DFT results

Calculations on AlCd2Li2 in R-3m with DFT-r2SCAN yield a cell volume V (hexagonal axes, Z = 3) of 267.3 Å³.
With DFT-HSE06, we obtain for PbSr3O5 in P-43m a cell volume V (Z = 1) of 167.8 Å³.